Simulation summary

Compound, Space group, Method, Remark, Result
PbPd6Bi, P4/mmm, r2SCAN meta-GGA, -, cell volume (8 atoms) 137.0 Å³
hexagonal Zn2Na, P6/mmm, PW91, -, cell volume (3 atoms) 55.70 Å³
trigonal HgSe7, P3121, r2SCAN+rVV10, -, cell volume 638.4 Å³; number of formula units Z 3
purple plague (AuAl2), -, vdW-DF3-opt2, -, cell volume 220.9 Å³; number of atoms in the cell 12
monoclinic CrLa2N4, P21/m, r2SCAN+rVV10, -, cell volume (14 atoms) 212.5 Å³
TaFe2, P63/mmc, r2SCAN meta-GGA, -, cell volume (Z = 4) 161.9 Å³; volume per atom 13.49 Å³
tetragonal Mn2SeTe, P-4m2, MACE-MPA-0 (machine-learned potential), not the ground state, cell volume 118.4 Å³; number of formula units Z 1
cubic Al2CuAg, Fm-3m, r2SCAN meta-GGA, -, cell volume 234.8 Å³; number of formula units Z 4; volume per atom 14.68 Å³
monoclinic cadmium germanium arsenide (CdGeAs2), Cm, DFT (PBEsol), -, cell volume 205.8 Å³; number of formula units Z 2
rhombohedral SnGaMo3Zr3, R3, DFT-LDA, -, cell volume (hexagonal axes) 419.8 Å³; number of formula units Z 3; volume per atom 17.49 Å³
trigonal GePbCSn, P3m1, rev-vdW-DF2, -, cell volume (4 atoms) 96.16 Å³
hexagonal Al3ZnSr3Si2, P-62m, TM, -, cell volume (9 atoms) 201.8 Å³
BaSrTc2O6, P63/mmc, HSE06 hybrid DFT, -, cell volume 267.4 Å³; number of atoms in the cell 20; volume per atom 13.37 Å³
monoclinic SnMoZrS6, Cm, rev-vdW-DF2, -, cell volume 377.7 Å³; number of atoms in the cell 18
Ge2Sc2Se5, P-3m1, rev-vdW-DF2, -, cell volume 211.3 Å³; number of atoms in the cell 9
monoclinic MoSb2, C2/m, r2SCAN meta-GGA, -, cell volume (Z = 4) 257.8 Å³